Computed values

LDA (VWN) run on GaRu4V2Si (space group P4_2/mmc) (remark: doubtful: it includes the strain energy of another functional's geometry) finished: energy of mixing ΔE_mix (reference states: VRu2Ga and VRu2Si, both in space group P42/mmc) = -19.39 meV per atom